Calculated properties

| formula | space group | system | functional | remark | result |
|---|---|---|---|---|---|
| Ibam SiSe2(010) on P21/c As2Se3(010) | - | - | r2SCAN+rVV10 | - | work of separation per unit area 0.225 J m-2; shortest nearest-neighbour distance across the interface 3.44 Å; dipole potential step across the interface -0.104 eV |
| TlSbP₂S₆ | No. 4 | at 300 K | r2SCAN+rVV10 | - | median mean free path (MFP) of heat-conducting phonons 30 nm; median group velocity vg of the heat carriers 1.6 km s⁻¹; median heat-carrier lifetime 18 ps |
| Mg4Mo2O9 | C2/c | - | DFT-HSE06 | - | maximum magnitude of the atomic-sphere moment μ(Mo) 0.47 Bohr magnetons |
| RuRh2IrGa4 | R-3m | - | DFT-r2SCAN | - | formation energy from the elements -0.60 eV per atom |
| Na2YPuS4 | P2/m | - | DFT-r2SCAN | - | energy above hull (E_hull) 2 meV/atom; E_coh per atom 4.71 eV per atom; mass density 4.53 g/cc; ΔHf (incl. SOC) -2.031 eV per atom |
| Sr₂AgN | No. 160 | - | r2SCAN+rVV10 shifted to the HSE06 gap | - | calculated absorption onset energy minus bandgap 0.74 eV; threshold energy for direct absorption of 10 per micrometer 1.05 eV; ideal solar cell efficiency η (thickness L = 0.5 μm, direct absorption) 1.7 % |
| Pd₃Ag₂ | No. 166 | - | DFT-r2SCAN | - | formation energy from the elements -0.02 eV per atom |
| BaSrMnS₃ | No. 62 | - | r2SCAN+rVV10 shifted to the HSE06 gap | - | long-wavelength limit of the optical refractive index n∞ 2.24; high-frequency dielectric constant 5.00; n(589 nm) 2.34; optical birefringence (λ → ∞) 0.051; Δn(589 nm) 0.067; Abbe number Vd 15 |
| Ga₂Al₅P₄As₃ | No. 160 | on the lattice of In2Al5P4As3 | DFT-r2SCAN | - | electron band mass 0.36 m_0 |
| MgPdPt₂B | No. 123 | - | DFT-r2SCAN | - | optical absorption per unit volume of a small spherical particle in water between 400 and 700 nm 19 μm²/μm³; optical absorption per unit volume of a small spherical particle in water between 700 and 1350 nm 5.9 μm²/μm³ |
| NaLaZr₂O₆ | No. 44 | - | DFT-r2SCAN | - | valence-band separation Ev1 − Ev2 0.01 eV |
| junction between GaAs and Al₀.₈₇₅Ga₀.₁₂₅As, pseudomorphic on GaAs(001) | - | - | HSE06+SOC | - | conduction-band edge of Al₀.₈₇₅Ga₀.₁₂₅As above that of GaAs 0.152 eV; valence-band edge of GaAs above that of Al₀.₈₇₅Ga₀.₁₂₅As 0.508 eV; calculated band gap Eg of GaAs 1.304 eV; calculated band gap Eg of Al₀.₈₇₅Ga₀.₁₂₅As 1.965 eV |
| C₅H₃N₂S₂ | No. 4 | - | r2SCAN+rVV10 | - | energy above hull (E_hull) 342 meV/atom; E_coh per atom 4.91 eV per atom; mass density 1.86 g/cc |
| Sc₃NiRh₂Sn₃ | No. 189 | - | DFT-r2SCAN | - | number of electrons in occupied 5s states per Sn atom 1.4; normalized first moment of the occupied Sn 5s projected density of states about EF -8.00 eV; number of electrons in occupied 5p states per Sn atom 3.0; normalized first moment of the occupied Sn 5p projected density of states about EF -3.20 eV |
| barium ditelluride (BaTe₂) | No. 140 | Te vacancy defect | DD-RSH-CAM | - | E(0/−1) - E_VBM 1.31 eV; E_CBM - E(0/−1) 0.01 eV |
| yttrium trifluoride (YF₃) | No. 165 | substitutional Zr on the Y site | r2SCAN with HSE06 band edges | - | luminescence band width at 300 K for capture of a hole by the defect with charge 0 0.82 eV |
| Ta₄WSe₁₀ | - | substitutional Bi on the Ta site (site 4 of 4) in a sheet, 1 in 8 | vdW-DF-cx | - | density of states N(E) averaged over approximately EF ± 0.4 eV 0.461 states/eV per atom |
| PdSe₆Br₂ | No. 2 | - | r2SCAN+SOC | The undoped crystal's own electrons and holes change the coefficient by 10 μV/K or more up to 10¹⁹ per cm³ at 900 K, and the second set's often at heavier doping and lower temperature too. Those values hang on the gap, and on giving electrons and holes the same relaxation time. r2SCAN usually makes a gap too narrow. HSE06 gives these bands a gap of 1.60 eV | undoped Seebeck coefficient at 600 K -212 μV/K; undoped Seebeck coefficient at 900 K -162 μV/K |
| CsCaBiF6 | Imma | - | DFT-r2SCAN | - | energy above hull (E_hull) 95 meV/atom; E_coh per atom 4.31 eV per atom; mass density 3.97 g/cc; ΔHf (incl. SOC) -3.099 eV per atom |
| LaPaGe₂O₈ | No. 119 | - | r2SCAN+SOC | - | r2SCAN band gap with spin-orbit coupling 3.02 eV |
| Ti₃VRh₂ | No. 65 | - | DFT-r2SCAN | - | plasma frequency ωp 2.54 eV; root mean square (RMS) electron velocity on the Fermi surface 2.76 ×10⁵ m/s; electrical resistivity times electron MFP 24.1 ×10⁻¹⁶ Ω m²; lowest Drude plasma frequency 2.11 eV; max. plasma freq. 2.73 eV; resistivity–mean free path product along the best axis 19.3 ×10⁻¹⁶ Ω m² |
| Fe₄SiGe₃ | No. 229 | - | vdW-DF2 | - | transverse wave speed cT in a polycrystalline solid 1.888 km s⁻¹; elastic-constant Debye temperature TD 273.2 K |
| P63/mmc Pm(0001) on P-3m1 ZrS2(0001) | - | - | r2SCAN+rVV10 with HSE06 band edges | this method failed a lab check: a barrier's change between two metals on one substrate; 4f levels left out | ΦBn 0.23 eV; ΦBp 1.44 eV |
| SrGeTeO₆ | No. 149 | Ge on the Te site | r2SCAN with HSE06 band edges | further charges may be stable | zero-phonon line for electron capture in charge state -1 2.19 eV; dFC (electron capture, initial charge state -1) 1.28 eV; ⟨ħω⟩ (e⁻ capture, initial q = -1) 54 meV; lower bound on the HR factor for electron capture at charge -1 23.6; classical electron capture barrier ΔEb (initial charge -1) 0.16 eV; vertical emission energy for radiative electron capture by the -1 state 0.91 eV |